Computed values

* LiYAsH (P4/nmm, tetragonal): r²SCAN E_above_hull 35 meV per atom, cohesion energy 3.83 eV/atom, crystal density 4.60 g/cm³
* CaGa2SnO6 (R-3): r²SCAN E_above_hull 53 meV per atom, cohesion energy 5.06 eV/atom, crystal density 5.06 g/cm³, energy of formation including the spin-orbit interaction -2.250 eV/atom
* KBaUCl6 (P-31c): r2SCAN+U E_above_hull 79 meV per atom, crystal density 3.22 g/cm³
* Co2CrS4 (Imma): r²SCAN E_above_hull 35 meV per atom, cohesion energy 4.24 eV/atom, crystal density 4.35 g/cm³
* LaPu2O6 (Cm): r2SCAN+U E_above_hull 35 meV per atom, crystal density 9.79 g/cm³
* CsZnCrCl6 (P312, trigonal): r2SCAN+U+rVV10 E_above_hull 46 meV per atom, crystal density 2.94 g/cm³
* CuZnP2O7 (P-1): r²SCAN E_above_hull 10 meV per atom, cohesion energy 4.90 eV/atom, crystal density 4.09 g/cm³
* MgSb2O2(PO4)2 (P1): r²SCAN E_above_hull 125 meV per atom, cohesion energy 4.85 eV/atom, crystal density 3.88 g/cm³, energy of formation including the spin-orbit interaction -2.049 eV/atom
* RbAu (Pm-3m, cubic): r²SCAN E_above_hull 24 meV per atom, cohesion energy 2.39 eV/atom, crystal density 6.81 g/cm³, energy of formation including the spin-orbit interaction -0.241 eV/atom [experiment: density 6.78 g/cm³ (CsCl type)]
* C7H7CeN2O8 (P-1, triclinic): r2SCAN+rVV10 E_above_hull 148 meV per atom, cohesion energy 5.29 eV/atom, crystal density 2.56 g/cm³
* PbCd2CoF8 (P2/m, monoclinic): r2SCAN+U E_above_hull 53 meV per atom, crystal density 6.65 g/cm³, energy of formation including the spin-orbit interaction -2.402 eV/atom
* Ag(O2)F (C222_1, orthorhombic): r²SCAN E_above_hull 69 meV per atom, cohesion energy 2.88 eV/atom, crystal density 4.57 g/cm³
* Ba5As (C2/m): r²SCAN E_above_hull 84 meV per atom, cohesion energy 2.66 eV/atom, crystal density 3.82 g/cm³
* Li4OsO5 (I4/m): r²SCAN E_above_hull 17 meV per atom, cohesion energy 4.68 eV/atom, crystal density 5.78 g/cm³, energy of formation including the spin-orbit interaction -1.822 eV/atom
* Ba2TiS4 (Pnma, orthorhombic): r2SCAN+rVV10 E_above_hull 0.0 meV per atom, cohesion energy 5.24 eV/atom, crystal density 3.92 g/cm³
* Ra2NpPuO6 (Fm-3m, cubic): r²SCAN E_above_hull 11 meV per atom, cohesion energy 6.07 eV/atom, crystal density 9.67 g/cm³, energy of formation including the spin-orbit interaction -3.317 eV/atom
* VWO4 (I4_1md, tetragonal): r2SCAN+U E_above_hull 22 meV per atom, crystal density 7.57 g/cm³
* Cs3K2TlF6 (C2/m, monoclinic): r²SCAN E_above_hull 32 meV per atom, cohesion energy 3.61 eV/atom, crystal density 4.74 g/cm³, energy of formation including the spin-orbit interaction -2.675 eV/atom
* LiSrIn (Imma, orthorhombic): r²SCAN E_above_hull 17 meV per atom, cohesion energy 2.31 eV/atom, crystal density 4.07 g/cm³
* Mg3Ni3MnO8 (R-3m, rhombohedral): r2SCAN+U E_above_hull 7 meV per atom, crystal density 4.92 g/cm³
* Cs2Th(PO4)2 (I4_1/amd, tetragonal): r²SCAN E_above_hull 0.0 meV per atom, cohesion energy 5.76 eV/atom, crystal density 4.98 g/cm³, energy of formation including the spin-orbit interaction -2.931 eV/atom
* Sr3Ga2S6 (C2/c, monoclinic): r²SCAN E_above_hull 52 meV per atom, cohesion energy 4.34 eV/atom, crystal density 3.63 g/cm³
* C13H13NO2 (P-1, triclinic): r2SCAN+rVV10 E_above_hull 157 meV per atom, cohesion energy 5.05 eV/atom, crystal density 1.44 g/cm³
* CsNpSnSe3 (P21/m): r2SCAN+rVV10 E_above_hull 20 meV per atom, cohesion energy 4.22 eV/atom, crystal density 5.65 g/cm³, energy of formation including the spin-orbit interaction -1.304 eV/atom
* NaMn2Cl6 (C2/m, monoclinic): r2SCAN+U E_above_hull 5 meV per atom, crystal density 2.67 g/cm³
* LiScS2 (R-3m, rhombohedral): r²SCAN E_above_hull 0.0 meV per atom, cohesion energy 4.90 eV/atom, crystal density 2.69 g/cm³
* GdCl4 (C2/m, monoclinic): r2SCAN+rVV10 E_above_hull 81 meV per atom, cohesion energy 4.02 eV/atom, crystal density 3.24 g/cm³
* C16H14O6Zn (P2_1, monoclinic): r2SCAN+rVV10 E_above_hull 160 meV per atom, cohesion energy 5.12 eV/atom, crystal density 1.84 g/cm³
* K3LiPa3S8 (R-3m, rhombohedral): r2SCAN+rVV10 E_above_hull 76 meV per atom, cohesion energy 5.05 eV/atom, crystal density 4.32 g/cm³
* TlNpSnBr6 (P-31c): r2SCAN+rVV10 E_above_hull 74 meV per atom, cohesion energy 3.48 eV/atom, crystal density 5.11 g/cm³, energy of formation including the spin-orbit interaction -1.250 eV/atom
* KScPuBr6 (P-31c, trigonal): r2SCAN+rVV10 E_above_hull 25 meV per atom, cohesion energy 3.88 eV/atom, crystal density 4.30 g/cm³, energy of formation including the spin-orbit interaction -1.879 eV/atom
* Ac4Co3FeO12 (P-1, triclinic): r2SCAN+U E_above_hull 6 meV per atom, crystal density 9.15 g/cm³, energy of formation including the spin-orbit interaction -2.615 eV/atom